r2SCAN meta-GGA run on YAg2Zn3 [P6/mmm] finished: conventional cell volume (Z = 1) = 107.5 Å³